DFT results

r2SCAN run on Li4SrP2 (#166) finished: bulk/shear modulus ratio = 1.16, compressional wave velocity = 6.35 km/s, sound velocity v_T (shear mode) = 4.02 km/s, average sound velocity = 4.43 km/s, Debye temperature T_D = 505 K, minimum lattice thermal conductivity = 1.2 W/mK
r2SCAN+U run on In3CrO6 (#148) finished: Λ_50 (r2SCAN+U phonon BTE, 300 K) = 151.7 nm, four-phonon contribution to the total scattering rate of heat-carrying phonons at 300 K (BTE, r2SCAN+U) = 3.5 %